Simulation summary

Formula & Symmetry & Functional & Result \\
\hline
NpHfSe$_4$ & Imma, no. 74 & r2SCAN+rVV10 & magnitude of the Np spin magnetic moment with spin-orbit coupling 2.89 μB \\
KNp(AsO$_4$)$_2$ & C2/m, no. 12 & r2SCAN+U & magnitude of the Np spin magnetic moment with spin-orbit coupling 1.67 μB; net spin magnetisation including spin-orbit coupling 1.87 μB per formula unit \\
ScCrPt$_4$Ga$_2$ & P4/mmm, no. 123 & r2SCAN & magnitude of the Cr spin magnetic moment with spin-orbit coupling 3.30 μB \\
RbHgPdF$_6$ & C2, no. 5 & r2SCAN & magnitude of the Pd spin magnetic moment with spin-orbit coupling 0.61 μB; net spin magnetisation including spin-orbit coupling 1.00 μB per formula unit \\
V$_3$WS$_6$ & P6$_3$22, no. 182 & r2SCAN & magnitude of the W spin magnetic moment with spin-orbit coupling 0.43 μB \\
CrIr$_5$ & P$\bar{6}$2m, no. 189 & r2SCAN & magnitude of the Cr spin magnetic moment with spin-orbit coupling 2.20 μB \\
ThAg₆F₁₂ & R-3, rhombohedral & r2SCAN & magnitude of the Ag spin magnetic moment with spin-orbit coupling 0.21 μB; net spin magnetisation including spin-orbit coupling 1.94 μB per formula unit \\
YCm$_3$(PO$_4$)$_4$ & Cm, no. 8 & r2SCAN & abs(m$_s$) on Cm (SOC) 6.28 μB; net spin magnetisation including spin-orbit coupling 6.84 μB per formula unit \\
CeY2Pb7 & Cmmm & r2SCAN & magnitude of the Ce spin magnetic moment with spin-orbit coupling 1.00 μB; net spin magnetisation including spin-orbit coupling 1.01 μB per formula unit \\
V$_2$NiPt$_3$ & Pmm2, no. 25 & r2SCAN & magnitude of the Ni spin magnetic moment with spin-orbit coupling 0.00 μB \\
Tl2HgNpBr6 & R3 & r2SCAN+U & magnitude of the Np spin magnetic moment with spin-orbit coupling 2.84 μB; net spin magnetisation including spin-orbit coupling 2.88 μB per formula unit \\
RhPt$_3$ & Pm$\bar{3}$m, no. 221 & r2SCAN & magnitude of the Rh spin magnetic moment with spin-orbit coupling 0.34 μB; magnitude of the Pt spin magnetic moment with spin-orbit coupling 0.17 μB; net spin magnetisation including spin-orbit coupling 0.83 μB per formula unit \\
CmOI & P4/nmm & r2SCAN+rVV10 & abs(m$_s$) on Cm (SOC) 6.18 μB \\
Li$_5$PuO$_6$ & C2/m, no. 12 & r2SCAN & magnitude of the Pu spin magnetic moment with spin-orbit coupling 1.05 μB; net spin magnetisation including spin-orbit coupling 0.97 μB per formula unit \\
MgMn$_3$Te$_4$ & P$\bar{4}$m2, no. 115 & r2SCAN+rVV10 & magnitude of the Mn spin magnetic moment with spin-orbit coupling 4.34 μB \\
Ra$_2$YReO$_6$ & Fm$\bar{3}$m, no. 225 & r2SCAN & magnitude of the Re spin magnetic moment with spin-orbit coupling 0.82 μB \\
CoTiI$_6$ & C2/m, no. 12 & r2SCAN+U+rVV10 & magnitude of the Co spin magnetic moment with spin-orbit coupling 2.58 μB \\
NpPu$_3$S$_4$ & Pm$\bar{3}$m, no. 221 & r2SCAN & magnitude of the Np spin magnetic moment with spin-orbit coupling 3.56 μB; magnitude of the Pu spin magnetic moment with spin-orbit coupling 4.82 μB; net spin magnetisation including spin-orbit coupling 20.39 μB per formula unit \\
Pt$_2$CoGa & I4/mmm, no. 139 & r2SCAN & magnitude of the Pt spin magnetic moment with spin-orbit coupling 0.15 μB; magnitude of the Co spin magnetic moment with spin-orbit coupling 2.02 μB; net spin magnetisation including spin-orbit coupling 2.18 μB per formula unit \\
Au$_2$NpBr$_6$ & C2/c, no. 15 & r2SCAN+rVV10 & magnitude of the Np spin magnetic moment with spin-orbit coupling 2.79 μB; net spin magnetisation including spin-orbit coupling 2.88 μB per formula unit \\
BiFeOTe$_2$ & P1, no. 1 & r2SCAN & magnitude of the Fe spin magnetic moment with spin-orbit coupling 3.09 μB \\
HfCoPd2 & P4/mmm & r2SCAN & magnitude of the Co spin magnetic moment with spin-orbit coupling 1.40 μB \\
OsOF$_3$ & Cmcm, no. 63 & r2SCAN+rVV10 & magnitude of the Os spin magnetic moment with spin-orbit coupling 0.74 μB \\
Na$_2$Ni$_2$PaS$_4$ & C2/m, no. 12 & r2SCAN & magnitude of the Ni spin magnetic moment with spin-orbit coupling 0.30 μB \\